- trigonal HgAsP (space group P3m1): r2SCAN+rVV10 mean phonon frequency (Hg) 27 cm-1, mean phonon frequency (As) 160 cm-1, mean phonon frequency (P) 282 cm-1
- hexagonal TiNbB4 (space group P6/mmm): r²SCAN density 5.75 g/cm³, energy above competing phases -4 meV/atom, cohesive energy 6.93 eV/atom, states at Fermi level 0.23 per eV per atom
- orthorhombic MoV3C4 (space group Pmm2): PET-OMat-S (machine-learned potential) lowest optical phonon at the zone centre (negative if imaginary) 109.8 cm⁻¹
- cubic Fe3Al (space group Pm-3n): DFT-LDA density of states within about 0.4 eV of the Fermi level 0.876 states/eV per atom, spin polarisation near the Fermi level 10.75 %, largest spin moment on one atom 1.924 μB [measured: Fe3Al (bcc, CsCl superlattice): ordered moment = 2.14 μB (for Fe, Fe II site)]
- hexagonal SrGaSbO (space group P6_3mc): r²SCAN nearest neighbours (Ga–O) 1.86 Å, nearest neighbours (Sr–O) 2.51 Å, nearest neighbours (Ga–Sb) 2.65 Å
- NaBa2CuH6 (space group Fm-3m): r²SCAN energy above hull 39 meV/atom, cohesive energy 2.73 eV/atom, density 4.55 g/cm³
- tetragonal Ga2Te5 (space group I4/m): HSEsol energy of formation -0.3 eV per atom
- cubic Rb2MgVF6 (space group Fm-3m): r2SCAN+U mean electron mass 0.48 electron masses
- crystalline Mo3Nb–amorphous hafnium oxide interface, interfacial oxygen 7 nm⁻²: r2SCAN with HSE06 band edges (remark: a learned potential made the glass; doubtful) hole barrier 3.534 eV
- Rb2MoO2S2 (space group C2/c), at 300 K: r2SCAN+rVV10 median free path (heat carriers) 9.5 nm, median speed (heat carriers) 1.6 km/s, median lifetime (heat carriers) 5.3 ps
- RuS2 (space group Pnnm), at 600 K: r²SCAN median free path (heat carriers) 36 nm, median speed (heat carriers) 4.0 km/s, median lifetime (heat carriers) 8.5 ps
- V2W (space group P-3m1), (10-10) surface, 11.0 Å film: HSEsol density of states within about 0.2 eV of the Fermi level 0.787 states/eV per atom
- hexagonal Co4ZnGaN2 (space group P-6m2): GGA-PBEsol energy of formation -0.1 eV per atom
- Ag2BO2F (space group Cmcm): r²SCAN density 5.11 g/cm³
- weberite-type Ag2Te2O7, biaxially strained by +0.75% in the (001) plane: r²SCAN (remark: doubtful: the average over energy may be far from the value at the Fermi level itself, and can even change the other way) density of states within about 0.4 eV of the Fermi level 0.307 states/eV per atom
- MoIr2Al (space group P4/mmm), on the lattice of MoNi2Al: MACE-MPA-0 (machine-learned potential) lowest optical phonon at the zone centre (negative if imaginary) 137.9 cm⁻¹
- rhombohedral TaZn3Ga3 (space group R-3m): r²SCAN states at the Fermi level per eV per atom of its element (Ta 5d) 0.31, states at the Fermi level per eV per atom of its element (Zn 3d) 0.006, states at the Fermi level per eV per atom of its element (Ga 4s) 0.022, states at the Fermi level per eV per atom of its element (Ga 4p) 0.21
- AlSb: GW (G0W0 from r2SCAN) calculated smallest direct gap 2.534 eV [measured: smallest direct gap = 2.38 eV (sphalerite)]
- TiNbAlC (space group P63mc): r²SCAN interband ε2 (0.5 eV) 26, interband ε2 (0.75 eV) 31, interband ε2 (1 eV) 31, interband ε2 (1.25 eV) 26, interband ε2 (1.5 eV) 22, interband ε2 (2 eV) 16
- NiAs-type MgTe (space group P63/mmc): r2SCAN+rVV10 energy above hull 23 meV/atom, cohesive energy 3.17 eV/atom, density 4.85 g/cm³, formation energy with spin-orbit coupling -0.997 eV/atom [measured: MgTe (phase not stated): cohesive energy = 571 kJ/mol, or 2.96 eV per atom (heats of formation); MgTe (wurtzite (B4), P63mc): formation enthalpy = -208 kJ/mol (298 K); MgTe (wurtzite, P63mc): density = 3.85 g/cm³]
- monoclinic AgSn2As3 (space group Cc), temp. 600 K: r2SCAN+rVV10 frequency below which heat is carried in 100 nm grains (50%) 32 cm-1, frequency below which heat is carried in 100 nm grains (90%) 96 cm-1
- Cmc21 Zn2PN3(100) on P41212 SiO2(101): r2SCAN+rVV10 with HSE06 band edges valence offset (film less substrate) 2.15 eV, conduction offset (film less substrate) -1.19 eV
- monoclinic Ca8AuGa2 (space group C2/m): r²SCAN states at the Fermi level 0.55 per eV per atom
- monoclinic Ba8As3P2 (space group P2/m): r2SCAN+rVV10 field gradient Vzz (P) 1.82 ×10²¹ V/m², field gradient's asymmetry (P) 0.27